{"formula": "monoclinic Na3Mg2NpSe6", "sg": "C2/m", "xc": "r2SCAN meta-GGA", "minimum Np–Se interatomic distance [Å]": 2.76, "minimum Mg–Se interatomic distance [Å]": 2.77, "minimum Na–Se interatomic distance [Å]": 2.99}
{"formula": "1T-HfS2", "case": "electrons", "xc": "PBEsol on HSE06 bands", "remark": "The power factor isn't converged with the carriers' mesh of wavevectors", "all-valley density-of-states mass m_DOS at room temperature [m_e]": 2.1, "effective DOS N_eff (T = 300 K) [×10¹⁹ per cm³]": 7.9, "calculated Seebeck coefficient S at room temperature and 1 × 10¹⁸ cm⁻³ [μV/K]": -550, "modelled peak thermoelectric power factor at room temperature [μW/(cm K²)]": 11, "optical dielectric constant": 7.50, "static dielectric constant ε0": 31.1}
{"formula": "orthorhombic SbO(AsO4)", "sg": "P212121", "xc": "r2SCAN meta-GGA", "ρ_calc [g cm⁻³]": 4.61, "signed distance to the hull of all other phases (positive above) [meV per atom]": -77, "cohesive energy Ec [eV/atom]": 4.19}
{"formula": "rhombohedral YZnPO", "sg": "R-3m", "case": "Ho substitutional on Y (Ho_Y)", "xc": "HSE06 hybrid DFT", "remark": "4f levels left out", "(0/-) acceptor level above the valence band [eV]": 2.02, "(0/-) acceptor level below the conduction band [eV]": 0.02}
{"formula": "monoclinic C16H12N2S2", "sg": "P21/m", "xc": "r²SCAN+rVV10 shifted to the HSE06 gap", "calculated onset–gap separation (E_onset − E_gap) [eV]": 0.00, "direct absorption edge (α = 10 μm⁻¹) [eV]": 2.61, "α at 589 nm (direct transitions only) [per μm]": 0.00, "ideal solar cell efficiency for a 0.5 μm thick absorber with direct absorption only [%]": 13.2}
{"formula": "trigonal Sc3Zn4Si2", "sg": "P31m", "case": "Ge substitutional on Si (Ge_Si), 1 in 6", "xc": "OFR2", "remark": "doubtful: it includes the strain energy of another functional's geometry", "ΔE_sub [eV]": -0.09}
{"formula": "rhombohedral K2Hf3OF12", "sg": "R-3m", "case": "at 300 K", "xc": "r2SCAN meta-GGA", "median free path ℓ of the phonons that carry heat [nm]": 18, "median group velocity vg of the heat carriers [km s⁻¹]": 2.3, "median lifetime of heat-carrying phonons [ps]": 6.2}
{"formula": "cubic Cs2CaMnF6", "sg": "Fm-3m", "xc": "r²SCAN+U", "spontaneous magnetization [T]": 0.34}